Formula & Symmetry & Case & Method & Remark & Result \\
\hline
CdZnTe₂ & P-4m2 & substitutional Tb on the Cd site (Tb_Cd), defect formation energy minimized over growth conditions & r2SCAN+rVV10 with HSE06 band edges & - & formation energy (charge +1, Fermi level at VBM) 0.33 eV; formation energy (charge 0, Fermi level at VBM) 2.14 eV; formation energy (charge -1, Fermi level at VBM) 4.22 eV \\
Ag2CdSiSe3S & Cm & Si vacancy, in the growth that favours it most & r2SCAN+rVV10 with HSE06 band edges & - & formation energy (charge +2, Fermi level at VBM) 1.51 eV; formation energy (charge +1, Fermi level at VBM) 1.97 eV; formation energy (charge -1, Fermi level at VBM) 2.95 eV; formation energy (charge -2, Fermi level at VBM) 4.03 eV; formation energy (charge -3, Fermi level at VBM) 5.81 eV; formation energy (charge -4, Fermi level at VBM) 7.74 eV \\
Mg₆Se₅S & C2/m & S antisite on the Se site (S_Se), at (0, 0.33, 0), Wyckoff 4g, synthesis conditions most conducive to this defect & r2SCAN with HSE06 band edges & - & formation energy (charge 0, Fermi level at VBM) 0.05 eV \\
Sc4C3 & I-43d & Al on C's site, in the growth that favours it most & r2SCAN with HSE06 band edges & - & formation energy (charge +2, Fermi level at VBM) 4.81 eV; formation energy (charge 0, Fermi level at VBM) 4.55 eV; formation energy (charge -1, Fermi level at VBM) 4.67 eV \\
BaAg₂SnSe₄ & I222 & Se vacancy (V_Se), defect formation energy minimized over growth conditions & r2SCAN+rVV10 with HSE06 band edges & further charges may be stable & formation energy (charge 0, Fermi level at VBM) 1.07 eV \\
SrCaSn & Pnma & La on Sr's site, in the growth that favours it most & r2SCAN with HSE06 band edges & - & formation energy (charge +1, Fermi level at VBM) -0.34 eV; formation energy (charge 0, Fermi level at VBM) 0.32 eV \\
novgorodovaite (Ca₂(C₂O₄)Cl₂·2H₂O) & - & Ca vacancy (V_Ca), Δμ from equilibrium with the host's decomposition products & r2SCAN with HSE06 band edges & further charges may be stable & formation energy (charge 0, Fermi level at VBM) 2.71 eV; formation energy (charge -1, Fermi level at VBM) 6.20 eV; formation energy (charge -2, Fermi level at VBM) 8.40 eV \\
TiAs₂O₇ & C2/c & O self-interstitial (Oᵢ), defect formation energy minimized over growth conditions & r2SCAN with HSE06 band edges & - & formation energy (charge +2, Fermi level at VBM) 0.27 eV; formation energy (charge +1, Fermi level at VBM) 1.34 eV; formation energy (charge 0, Fermi level at VBM) 3.49 eV; formation energy (charge -1, Fermi level at VBM) 6.36 eV; formation energy (charge -2, Fermi level at VBM) 8.63 eV \\
double perovskite La₂MgPtO₆ & - & Mg antisite on the Pt site (Mg_Pt), defect formation energy minimized over growth conditions & r2SCAN with HSE06 band edges & further charges may be stable & formation energy (charge -1, Fermi level at VBM) 2.40 eV; formation energy (charge -2, Fermi level at VBM) 3.01 eV \\
wurtzite GaN & P63mc & Cu on Ga's site, in the growth that favours it most & r2SCAN with HSE06 band edges & - & formation energy (charge 0, Fermi level at VBM) 4.06 eV; formation energy (charge -1, Fermi level at VBM) 5.58 eV; formation energy (charge -2, Fermi level at VBM) 8.36 eV \\
SbSe2 & C2/m & O on Se's site, site 4i at 0.35 0 0.4, in the growth that favours it most & r2SCAN+rVV10 with HSE06 band edges & - & formation energy (charge 0, Fermi level at VBM) 0.73 eV; formation energy (charge -2, Fermi level at VBM) 3.45 eV \\
Ca₂Sb₂S₅ & P2₁/c & Sb vacancy (V_Sb), Wyckoff 4e, fractional coordinates (0.12, 0.74, 0.57), defect formation energy minimized over allowed chemical potentials & r2SCAN+rVV10 with HSE06 band edges & - & formation energy (charge +2, Fermi level at VBM) 1.27 eV; formation energy (charge +1, Fermi level at VBM) 1.01 eV; formation energy (charge 0, Fermi level at VBM) 1.90 eV; formation energy (charge -1, Fermi level at VBM) 2.24 eV; formation energy (charge -2, Fermi level at VBM) 3.09 eV; formation energy (charge -3, Fermi level at VBM) 4.40 eV \\